First-principles data

1. hexagonal YAu4Sn [No. 191]: DFT (r2SCAN) n(Sn 5p) per atom summed over filled states 2.8, DOS-weighted average of E − E_F over occupied Sn 5p states -3.37 eV
2. cubic AcMn3Cr4O12 [No. 204]: r²SCAN+U n(Mn 3d) per atom summed over filled states 4.9, barycentre of the filled part of the Mn 3d band referenced to the valence band edge E_v -3.89 eV, n(Cr 3d) per atom summed over filled states 4.1, barycentre of the filled part of the Cr 3d band referenced to the valence band edge E_v -2.35 eV, n(Ac 6d) per atom summed over filled states 1.1, barycentre of the filled part of the Ac 6d band referenced to the valence band edge E_v -3.97 eV
3. Mg4Pd2In3 [C2/m]: DFT (r2SCAN) n(Pd 4d) per atom summed over filled states 9.5, DOS-weighted average of E − E_F over occupied Pd 4d states -3.50 eV, n(In 5s) per atom summed over filled states 1.4, DOS-weighted average of E − E_F over occupied In 5s states -5.87 eV, n(In 5p) per atom summed over filled states 2.9, DOS-weighted average of E − E_F over occupied In 5p states -2.83 eV
4. Y2Pd9In [P4/mmm]: DFT (r2SCAN) n(In 5p) per atom summed over filled states 1.8, DOS-weighted average of E − E_F over occupied In 5p states -3.68 eV